Calculated properties

## γ-MgAgSb
PET-OMat-S (machine-learned potential) results
conventional cell volume (Z = 4): 281.5 Å³